C2Cl4S2 (P21/c, monoclinic) by PET-MAD-S 1.6+D3(BJ) (machine-learned potential) -> unit cell volume 355.3 Å³, number of formula units Z 2
TaO2F (tantalum dioxyfluoride) (P4/mmm, tetragonal) by SevenNet-l3i5 (machine-learned potential) -> unit-cell volume (4 atoms) 62.16 Å³
Ni2TlS2 (I4/mmm, tetragonal) by DFT (PBEsol) -> cell volume V (Z = 2) 173.4 Å³
FeCoPd2 (Pmmm, orthorhombic) by DFT (PBEsol) -> unit cell volume (Z = 1) 51.79 Å³
CuNbO3 (R3c) by r2SCANh -> cell volume (hexagonal axes, Z = 6) 330.9 Å³, volume per atom 11.03 Å³
Zn4InP5 (P-1, triclinic) by r2SCAN+rVV10 -> conventional cell volume 786.4 Å³, number of formula units Z 4
Pb11GaSn4Te16 (Cm, monoclinic) by HSEsol -> unit cell volume 2061 Å³, number of formula units Z 2
MgCdRh2N2 (P4/mmm, tetragonal) by DFT (PBEsol) -> unit-cell volume 80.09 Å³, number of formula units Z 1
IrPtSi2 (Pmc21, orthorhombic) by DFT (PBEsol) -> volume of the conventional unit cell 115.8 Å³, number of atoms in the cell 8, volume per atom 14.48 Å³
InBO2 (P63/m) by DFT (r2SCAN) -> cell volume V 529.0 Å³, number of atoms in the cell 24
tetragonal hafnia by DFT (r2SCAN) -> volume of the unit cell (6 atoms) 66.12 Å³
TiNbN2 (P-6m2, hexagonal) by PET-OMAD-S (machine-learned potential) -> unit-cell volume (4 atoms) 40.34 Å³, volume per atom 10.09 Å³
RbCu3O4 (P4/mmm) by r2SCAN+rVV10 -> cell volume (Z = 1) 123.4 Å³
NiAs-type CuSn by DFT (PBEsol) -> conventional cell volume (Z = 2) 73.24 Å³
Pb3Zn2SeSTe3 (Cm, monoclinic) by r2SCAN+rVV10 -> volume of the conventional unit cell (Z = 2) 618.8 Å³
Bi2FeTiO6 (P1) by r2SCAN+U -> volume of the conventional unit cell 129.4 Å³, number of formula units Z 1
Rb3HgNp3S8 (C2/m) by r2SCAN+rVV10 -> cell volume (60 atoms) 1741 Å³
Cu2Al2S3Te (C2) by DFT (PBEsol) -> volume of the unit cell 319.3 Å³, number of formula units Z 2
InLaCuGa2 (I-4m2) by AM05 -> unit cell volume 200.4 Å³, number of atoms in the cell 10
Sc3Ru2Ni (P4/mmm, tetragonal) by mBEEF -> cell volume V 97.00 Å³, number of atoms in the cell 6, volume per atom 16.17 Å³
SrCaCr2O8 (C2/m, monoclinic) by hybrid DFT (HSE06) -> cell volume V 355.0 Å³, number of formula units Z 2
RbLiHgSe2 (I-4m2, tetragonal) by DFT-LDA -> cell volume (Z = 2) 246.8 Å³
HfMnSi2 (Pbam, orthorhombic) by DFT (r2SCAN) -> unit cell volume (48 atoms) 689.8 Å³
Sc3Cu11 (Immm, orthorhombic) by DFT (r2SCAN) -> unit-cell volume (Z = 2) 395.9 Å³